Simulation summary

DFT (r2SCAN) run on tetragonal IrCu3 [P4/nmm, no. 129] finished: real part of the dielectric constant at a wavelength of 633 nm = -14, imaginary relative permittivity (2nk) at 633 nm = 26
DFT (r2SCAN) run on monoclinic La2Ni3Si2 [P2_1/c, no. 14] finished: real part of the dielectric constant at a wavelength of 633 nm = 0.22, imaginary relative permittivity (2nk) at 633 nm = 19
DFT (r2SCAN) run on monoclinic PtAl [C2/m, no. 12] finished: real part of the dielectric constant at a wavelength of 633 nm = 8.7, imaginary relative permittivity (2nk) at 633 nm = 16
DFT (r2SCAN) run on tetragonal MgWRh6 [P4/mmm, no. 123] finished: real part of the dielectric constant at a wavelength of 633 nm = -12, imaginary relative permittivity (2nk) at 633 nm = 45
DFT (r2SCAN) run on trigonal Pt2CuZn3 [P-3m1, no. 164] finished: real part of the dielectric constant at a wavelength of 633 nm = -12, imaginary relative permittivity (2nk) at 633 nm = 6.9
r2SCAN+rVV10 run on monoclinic Cs2Pb2PaS6 [C2/m, no. 12] finished: real part of the dielectric constant at a wavelength of 633 nm = 5.9, imaginary relative permittivity (2nk) at 633 nm = 0.33
DFT (r2SCAN) run on tetragonal CaMgAu [I4/mmm, no. 139] finished: real part of the dielectric constant at a wavelength of 633 nm = -16, imaginary relative permittivity (2nk) at 633 nm = 13
DFT (r2SCAN) run on Ba3In9Bi2 [Immm] finished: real part of the dielectric constant at a wavelength of 633 nm = -5.5, imaginary relative permittivity (2nk) at 633 nm = 22